Calculated properties

Sc₆C₂ON₂ (space group C2/m, no. 12) | r2SCAN | elastic stiffness C44: 109 GPa | elastic stiffness C55: 126 GPa | elastic stiffness C66: 118 GPa | elastic stiffness C15: 7.9 GPa | elastic stiffness C25: -10.5 GPa | elastic stiffness C35: 0.1 GPa
TiCs₃F₇ (space group P4/mbm, no. 127) | r2SCAN | elastic stiffness C11: 29.6 GPa | elastic stiffness C12: 22.5 GPa | elastic stiffness C13: 20.7 GPa | elastic stiffness C33: 48.2 GPa | elastic stiffness C44: 17.0 GPa | elastic stiffness C66: 14.4 GPa
CaLu2O4 (space group Pnma) | r2SCAN | elastic stiffness C11: 178 GPa | elastic stiffness C12: 77.8 GPa | elastic stiffness C13: 53.6 GPa | elastic stiffness C22: 315 GPa | elastic stiffness C23: 85.3 GPa | elastic stiffness C33: 261 GPa
C₁₅H₁₆O₂S (space group P-1, no. 2) | r2SCAN+rVV10 | elastic stiffness C11: 17.1 GPa | elastic stiffness C12: 6.0 GPa | elastic stiffness C13: 5.5 GPa | elastic stiffness C22: 29.6 GPa | elastic stiffness C23: 6.9 GPa | elastic stiffness C33: 28.5 GPa
D024 Pt₃Ti | r2SCAN | elastic stiffness C11: 428 GPa | elastic stiffness C12: 181 GPa | elastic stiffness C13: 167 GPa | elastic stiffness C33: 441 GPa | elastic stiffness C44: 94.9 GPa
LaRhPdIn (space group P-6m2) | r2SCAN | elastic stiffness C11: 135 GPa | elastic stiffness C12: 81.2 GPa | elastic stiffness C13: 58.0 GPa | elastic stiffness C33: 109 GPa | elastic stiffness C44: 27.1 GPa
In₄Rh₂Zr₅ (space group Pbam, no. 55) | r2SCAN | elastic stiffness C44: 72.5 GPa | elastic stiffness C55: 62.0 GPa | elastic stiffness C66: 59.2 GPa
Cu₅HfSc₄ (space group P4/mmm, no. 123) | r2SCAN | elastic stiffness C11: 147 GPa | elastic stiffness C12: 77.7 GPa | elastic stiffness C13: 78.9 GPa | elastic stiffness C33: 150 GPa | elastic stiffness C44: 51.6 GPa | elastic stiffness C66: 55.3 GPa
C₁₉H₂₄N₄O₂ (space group P1, no. 1) | r2SCAN+rVV10 | elastic stiffness C44: 6.0 GPa | elastic stiffness C55: 7.8 GPa | elastic stiffness C66: 3.4 GPa | elastic stiffness C14: -2.0 GPa | elastic stiffness C15: -0.6 GPa | elastic stiffness C16: 0.6 GPa
Y₄SiPTe₂ (space group P2/m, no. 10) | r2SCAN+rVV10 | elastic stiffness C46: 19.6 GPa
BiMgO(AsO4) (space group P-1) | r2SCAN | elastic stiffness C24: 5.8 GPa | elastic stiffness C25: 5.4 GPa | elastic stiffness C26: 4.1 GPa | elastic stiffness C34: 7.3 GPa | elastic stiffness C35: -12.4 GPa | elastic stiffness C36: 15.0 GPa
Cr₃Ca₃N₅ (space group P-1, no. 2) | r2SCAN | elastic stiffness C44: 59.9 GPa | elastic stiffness C55: 56.1 GPa | elastic stiffness C66: 54.7 GPa | elastic stiffness C14: -12.3 GPa | elastic stiffness C15: -1.3 GPa | elastic stiffness C16: -8.1 GPa